{"compound": "Mn3Te4", "space_group": "R-3m", "method": "r2SCAN+rVV10", "remark": "another spin order may be lower", "net moment per formula unit [μB]": 7.25}
{"compound": "Mo₅P₃", "space_group": "Pm", "method": "r2SCAN+rVV10", "net moment per formula unit [μB]": 0.00}
{"compound": "HgAl₂BiSbTe", "space_group": "Cm", "method": "r2SCANh", "net moment per formula unit [μB]": 0.00}
{"compound": "Hf3N4", "space_group": "I4/mmm", "method": "r2SCAN", "net moment per formula unit [μB]": 0.00}
{"compound": "Ta3TeI6Br", "space_group": "P3m1", "method": "HSE06+D3", "net moment per formula unit [μB]": 0.00}
{"compound": "LaPd", "space_group": "Cmcm", "method": "r2SCAN", "net moment per formula unit [μB]": 0.00}
{"compound": "NbGaAl₄", "space_group": "P6₃22", "method": "r2SCAN", "net moment per formula unit [μB]": 0.00}
{"compound": "Ni₃Fe", "space_group": "R-3m", "method": "vdW-DF", "net moment per formula unit [μB]": 4.30}
{"compound": "Ir8Rh2Co", "space_group": "C2/m", "method": "BLYP", "remark": "other calculations of this phase find no net moment", "net moment per formula unit [μB]": 1.02}
{"compound": "Cs₂RbAlBr₆", "space_group": "I4/m", "method": "r2SCAN+rVV10", "net moment per formula unit [μB]": 0.00}
{"compound": "beryllium carbonate (BeCO₃)", "space_group": "Fddd", "method": "r2SCAN", "net moment per formula unit [μB]": 0.00}
{"compound": "UZr₂O₆", "space_group": "C2/m", "method": "PBEsol", "remark": "another spin order may be lower", "net moment per formula unit [μB]": 2.00}
{"compound": "μ-Mo₆Co₇", "method": "r2SCAN", "remark": "the magnetic order is undecided", "net moment per formula unit [μB]": 11.61}
{"compound": "Gd2NF3", "space_group": "Ibam", "method": "r2SCAN", "net moment per formula unit [μB]": 0.00}
{"compound": "Cr2O3", "space_group": "R-3c", "method": "r2SCAN+U", "net moment per formula unit [μB]": 0.00}
{"compound": "Tl₂BaPaCl₈", "space_group": "Pmmm", "method": "r2SCAN+rVV10", "net moment per formula unit [μB]": 0.00}
{"compound": "Y₃BiSb₂", "space_group": "Immm", "method": "r2SCAN", "net moment per formula unit [μB]": 0.00}
{"compound": "chalcopyrite lithium gallium selenide", "method": "r2SCAN+rVV10", "net moment per formula unit [μB]": 0.00}
{"compound": "NiS₃", "space_group": "P2₁", "method": "PBE", "net moment per formula unit [μB]": 0.00}
{"compound": "Nb₂B", "space_group": "I4/mcm", "method": "r2SCAN", "net moment per formula unit [μB]": 0.00}
{"compound": "La₂SnAs", "space_group": "Cmcm", "method": "r2SCAN", "net moment per formula unit [μB]": 0.00}
{"compound": "PbPr2Sc2O7", "space_group": "I4/mmm", "method": "HSE06", "remark": "another spin order may be lower", "net moment per formula unit [μB]": 4.00}
{"compound": "NiCoTe2", "space_group": "Ibam", "method": "r2SCAN+rVV10", "net moment per formula unit [μB]": 0.00}
{"compound": "PdCu4Al2", "space_group": "R-3m", "method": "r2SCAN", "net moment per formula unit [μB]": 0.00}
{"compound": "CoPd₅Se", "space_group": "P4/mmm", "method": "r2SCAN", "net moment per formula unit [μB]": 0.00}
{"compound": "Ni₄Sb₃Se₅", "space_group": "R3", "method": "r2SCAN+rVV10", "net moment per formula unit [μB]": 0.00}
{"compound": "Ba₄ScO₄", "space_group": "I4/m", "method": "PBEsol", "net moment per formula unit [μB]": 0.00}
{"compound": "chromium(II) orthosilicate (Cr₂SiO₄)", "space_group": "Fddd", "method": "MS2", "remark": "in its own antiferromagnetic order", "net moment per formula unit [μB]": 0.00}
{"compound": "Hf₂ZrTa₄Nb₈", "space_group": "I4/m", "method": "r2SCAN", "net moment per formula unit [μB]": 0.00}
{"compound": "V2Se3", "space_group": "C2/m", "method": "r2SCAN+rVV10", "net moment per formula unit [μB]": 0.00}
{"compound": "TaCo3", "space_group": "I4/mmm", "method": "HSE06", "net moment per formula unit [μB]": 3.58}
{"compound": "Eu2O2(SO4)", "space_group": "C2/c", "method": "rev-vdW-DF2", "net moment per formula unit [μB]": 12.00}